{"compound": "Y3CuSiS7", "space_group": "No. 173", "system": "V_S, 6c lattice site at (0.11, 0.58, 0.74) in reduced coordinates", "method": "HSE06", "remark": "further charges may be stable", "E(2+/0) - E_VBM [eV]": 1.36, "E_CBM - E(2+/0) [eV]": 1.39}
{"compound": "ZrRu2TaN4", "space_group": "No. 10", "method": "PBEsol", "enthalpy of formation [eV per atom]": -0.6}
{"compound": "NbPdSi", "space_group": "P21/m", "method": "r2SCAN", "unscreened Drude plasma frequency ħω_p [eV]": 2.04, "smallest principal Drude plasma energy ħω_p [eV]": 1.81, "lowest plasmon energy [eV]": 19.55, "opaque-surface solar absorptance α_sol [%]": 46, "T_vis of a 10 nm film [%]": 20, "hyperbolic window width [eV]": 0.00}
{"compound": "Ag2CuZnF6", "space_group": "P21/c", "method": "r2SCAN", "remark": "without LO-TO splitting", "highest-frequency Γ mode without LO–TO splitting [1/cm]": 513}
{"compound": "mullite-type Bi2Al4O9", "system": "Si_Al, Wyckoff site 4h, x = 0.15, y = 0.66, z = 0.5, growth conditions giving the lowest defect formation energy", "method": "r2SCAN with HSE06 band edges", "remark": "further charges may be stable", "ΔH_f (E_F = E_VBM + E_g/2) [eV]": -0.22}
{"compound": "HfRuIrGa", "space_group": "No. 216", "method": "PET-OMAD-S (machine-learned potential)", "Voigt–Reuss–Hill shear modulus [GPa]": 104.1, "polycrystalline Young's modulus (Hill) [GPa]": 269.6, "C11 [GPa]": 351.2, "C12 [GPa]": 152.9, "C44 [GPa]": 107.5, "isotropic Poisson ratio (VRH)": 0.295}
{"compound": "Ni7CuN2", "space_group": "No. 123", "method": "LAK", "D(E) averaged from about 0.2 eV below to about 0.2 eV above E_F [states/eV per atom]": 0.834, "DOS spin polarization near E_F [%]": -67.71, "maximum atom-resolved spin moment [μB]": 1.189}
{"compound": "CaB4S7", "space_group": "No. 31", "system": "V_Ca, at the defect's most favorable μ limit", "method": "r2SCAN with HSE06 band edges", "ΔH_f (E_F = E_VBM + E_g/2) [eV]": 0.24}
{"compound": "Hf2Ta5Ge2C6", "space_group": "No. 164", "method": "r2SCAN+rVV10", "computed energy band gap [eV]": 0.0}
{"compound": "YSn3/ZnTe(110) metal-semiconductor junction", "method": "r2SCAN with HSE06 band edges", "remark": "this method failed its lab check", "barrier height Φ_Bn [eV]": 1.04, "barrier height Φ_Bp [eV]": 0.92}
{"compound": "CdMoF6", "space_group": "R-3", "method": "PBEsol", "enthalpy of formation [eV per atom]": -2.3}
{"compound": "Sr7Bi3O2", "space_group": "No. 139", "method": "r2SCAN, for the best-conducting or the mean polarisation", "remark": "above a zero of ε1 at 1.12 eV that is too damped to count", "ħω_p of the lowest plasmon (most conductive polarisation or polarisation average) [eV]": 8.57}
{"compound": "C8H12Cu2O8P2", "space_group": "No. 14", "method": "r2SCAN+rVV10", "first-neighbor distance r(H–O) [Å]": 0.99, "first-neighbor distance r(H–C) [Å]": 1.08, "C–C nearest-neighbor distance [Å]": 1.39, "first-neighbor distance r(P–O) [Å]": 1.54, "first-neighbor distance r(Cu–O) [Å]": 1.92}
{"compound": "TiGeSi", "space_group": "No. 65", "system": "using the WGeSi cell parameters", "method": "PBEsol", "electron-phonon coupling parameter": 0.681, "electron mean free path at 300 K [nm]": 3.510}
{"compound": "InGa2N3", "space_group": "No. 36", "method": "an estimate of the branch point (r2SCAN+rVV10)", "charge neutrality level (CNL) measured from the top of the valence band [eV]": 1.70}
{"compound": "magnesium germanium phosphide", "space_group": "No. 43", "method": "evGW0@r2SCAN", "computed energy band gap [eV]": 2.2, "experiment": "MgGeP2 (sphalerite, F-43m): band gap = 2.0 eV"}